Mg6BeB2 in P31m, (0001)-oriented surface / PBEsol / surface energy 0.72 J/m²
La2ZnAl in P4/mmm, (001)-oriented surface, outermost layer a half-occupied layer of Zn, subsurface La / r2SCAN / surface energy 1.09 J/m²
ErZr2TaRu4 in P4/mmm, (113)-oriented surface / r2SCAN / surface energy 2.30 J/m²
Cs2Cu6S5 in I4/mmm, (107)-oriented surface / r2SCAN / surface energy 0.26 J/m²
monoclinic CaGa2O4, (110)-oriented surface / r2SCAN / surface energy 1.18 J/m²
In2AlN3 in Cmc21, (310)-oriented surface / r2SCAN / surface energy 1.72 J/m²
Ti2NbZn in I4/mmm, (100) surface, 3.9 Å film / PBEsol / surface energy 1.95 J/m²
Y3GaS in Cmcm, (100) surface, ending in Y3GaS over Y3GaS / r2SCAN+rVV10 / surface energy 1.38 J/m²
V6Mo in C2/m, (100)-oriented surface, 13.3 Å thick film / LDA (remark: doubtful: it includes the strain energy of another functional's geometry) / surface energy 3.19 J/m²
Fe8Si in I4/mmm, (101)-oriented surface, 6.2 Å thick film / PBEsol / surface energy 3.17 J/m²
La2Rh2In in P4/mbm, (100)-oriented surface, 11.4 Å thick film / LDA (remark: doubtful: it includes the strain energy of another functional's geometry) / surface energy 1.20 J/m²
TiMnFeAl in F-43m, (111) surface / r2SCAN / surface energy 2.13 J/m²
AlWO4 in C2/m, (20-1)-oriented surface, outermost layer O, subsurface O and Al / r2SCAN+U / surface energy 1.19 J/m²
Y6As3PSe2 in C2/m, (11-2)-oriented surface, outermost layer Y6As3PSe2, subsurface Y6As3PSe2 / r2SCAN / surface energy 0.70 J/m²
Ba3Zr2MoO9 in C2/m, (100) surface, ending in half a plane of O over BaZrO / r2SCAN+U / surface energy 1.50 J/m²
CaCu8As4 in I4/m, (101)-oriented surface, 7.1 Å thick film / r2SCAN+rVV10 (remark: doubtful: it includes the strain energy of another functional's geometry) / surface energy 1.05 J/m²
CaZn in Pm-3m, (110)-oriented surface, 20.4 Å thick film / PBEsol / surface energy 0.73 J/m²
ZnIn2SnP4 in I-42m, (102) surface / r2SCAN / surface energy 0.78 J/m²
BaLaPd4GeSi3 in P21/m, (001)-oriented surface, alt. termination / PBEsol / surface energy 0.91 J/m²
TaCu3Po4 in P-43m, (100)-oriented surface / r2SCAN+rVV10 (remark: may be polar) / surface energy 0.60 J/m²
Ba2Cu3Sn5 in Ibam, (130) surface / r2SCAN / surface energy 0.62 J/m²
BaNi3 in P63/mmc, (11-20) surface, 10.2 Å film / PET-OMat-S (machine-learned potential) / surface energy 1.05 J/m²
monoclinic ZrO2, (111)-oriented surface / r2SCAN / surface energy 1.35 J/m² [expt.: ZrO2 (monoclinic, P21/c): mean surface energy = 2.9 J/m² (surface enthalpy, hydrated surface, averaged over facets, calorimetry on nanoparticles)]
akimotoite (MgSiO3) in R-3, (10-11) surface, ending in O over Si / r2SCAN / surface energy 1.30 J/m²